Simulation summary

* ScIn2Se4 (space group R-3m): rev-vdW-DF2 volume of the unit cell (hexagonal axes) 581.3 Å³, number of atoms in the cell 21, volume per atom 27.68 Å³
* CaBe2Ge2-type Ir2GdSi2: r²SCAN volume of the unit cell (Z = 2) 167.3 Å³
* tetragonal Al2CS (space group I-42d): GGA-PBEsol volume of the unit cell (Z = 4) 242.9 Å³
* trigonal Cu2BaGeS4 (space group P3121): PBE0 volume of the unit cell 525.4 Å³, number of formula units Z 3
* cubic Co4V4SiGe3 (space group P-43m): SevenNet-0 (machine-learned potential) volume of the unit cell 167.2 Å³, number of formula units Z 1, volume per atom 13.94 Å³
* K2SiAs2 (space group Ibam): r²SCAN volume of the unit cell 592.4 Å³, number of atoms in the cell 20
* tetragonal In3AuBa (space group I4mm): r²SCAN volume of the unit cell 278.7 Å³, number of formula units Z 2
* monoclinic ZrTaS4 (space group P2/m): r2SCAN+D3(BJ) volume of the unit cell (Z = 1) 124.9 Å³
* Al2NP (space group R3m): GGA-PBEsol volume of the unit cell (hexagonal axes) 179.5 Å³, number of formula units Z 3
* tetragonal CuRh2Hf3 (space group P4/mmm): HSE volume of the unit cell (6 atoms) 103.0 Å³
* monoclinic In2Pd2Au7 (space group C2/m): GGA-PBEsol volume of the unit cell 404.7 Å³, number of formula units Z 2
* B1 yttrium monoarsenide: PET-OMAD-S (machine-learned potential) volume of the unit cell 190.0 Å³, number of atoms in the cell 8
* orthorhombic copper germanium telluride (Cu2GeTe3) (space group Imm2): SevenNet-0 (machine-learned potential) volume of the unit cell 330.5 Å³, number of formula units Z 2
* Pt5LiAg2 (space group Fmmm): r²SCAN volume of the unit cell (32 atoms) 487.7 Å³
* rhombohedral GeSi8C (space group R3m): PET-OMat-S (machine-learned potential) volume of the unit cell (hexagonal axes, 30 atoms) 558.8 Å³, volume per atom 18.63 Å³
* tetragonal PbSi4C5 (space group I-4m2): r²SCAN volume of the unit cell 233.2 Å³, number of atoms in the cell 20
* triclinic C9H7N5 (space group P-1): PET-OMAD-S+D3(BJ) (machine-learned potential) volume of the unit cell (42 atoms) 406.8 Å³, volume per atom 9.687 Å³
* CdHgZnSe3 (space group Imm2): Stillinger-Weber (force field) volume of the unit cell (Z = 2) 313.0 Å³
* orthorhombic AuAg4Pd3 (space group Immm): r²SCAN volume of the unit cell 262.9 Å³, number of atoms in the cell 16, volume per atom 16.43 Å³
* orthorhombic barium digermanide (BaGe2) (space group Fddd): PET-OMat-S (machine-learned potential) volume of the unit cell 689.7 Å³, number of atoms in the cell 24
* monoclinic calcium metavanadate (CaV2O6) (space group C2/m): r2SCAN+rVV10 volume of the unit cell (18 atoms) 216.7 Å³, volume per atom 12.04 Å³
* tetragonal HoAsS4 (space group I41/acd): r2SCAN+rVV10 volume of the unit cell 2232 Å³, number of formula units Z 16, volume per atom 23.25 Å³
* orthorhombic TiW3C4 (space group Cmm2): GGA-PBEsol volume of the unit cell (Z = 2) 164.6 Å³
* monoclinic Fe2CsCl6 (space group C2): r2SCAN+U+rVV10 volume of the unit cell 1165 Å³, number of atoms in the cell 36
* CoZn (space group P6/mmm): PET-OMat-S (machine-learned potential) volume of the unit cell (Z = 3) 87.15 Å³
* rhombohedral WSSe (space group R3m): SevenNet-l3i5+D3(BJ) (machine-learned potential) volume of the unit cell (hexagonal axes) 163.6 Å³, number of atoms in the cell 9, volume per atom 18.17 Å³
* La2Bi2O4I3Br (space group I4mm): PBEsol+D3(BJ) (remark: doubtful: it relaxed to a cell whose proportions differ from the given one's by over 8%) volume of the unit cell 541.0 Å³, number of formula units Z 2
* monoclinic KHSO5·H2O (space group C2/c): r2SCAN+rVV10 volume of the unit cell 1007 Å³, number of formula units Z 8, volume per atom 11.44 Å³
* tetragonal In4ZrHf3N8 (space group I4mm): GGA-PBEsol volume of the unit cell 388.1 Å³, number of formula units Z 2, volume per atom 12.13 Å³
* LaMnO3 (space group Imma): r²SCAN volume of the unit cell 239.6 Å³, number of atoms in the cell 20
* tetragonal Cu2PS4 (space group I-4): r²SCAN volume of the unit cell (Z = 2) 258.7 Å³
* CrI3 (space group R-3): r2SCAN+U+rVV10 volume of the unit cell (hexagonal axes) 824.4 Å³, number of formula units Z 6, volume per atom 34.35 Å³